We ran r2SCAN on Mn2LuSi2C in P4/mmm, no. 123 and found that its unit-cell volume (Z = 1) is 79.68 Å³ and its volume per atom is 13.28 Å³.
When B2NAs in P3m1 is calculated with PBE, the unit-cell volume (4 atoms) is 39.65 Å³ and the volume per atom is 9.912 Å³.